DFT results

| Crystal | Symmetry | System | Theory | Remark | Result |
|---|---|---|---|---|---|
| germanium-I | - | phosphorus–oxygen complex (P$_{Ge}$–O$_{i}$) | HSE06 | - | magnetic moment (q = +1) 0 μB |
| wurtzite aluminum nitride | #186 | boron–nitrogen complex (B$_{Al}$–N$_{i}$) | HSE06 | the host may rearrange around B_Al–N_i(-3); B_Al–N_i(-3) may not be converged | magnetic moment (q = -3) 0 μB |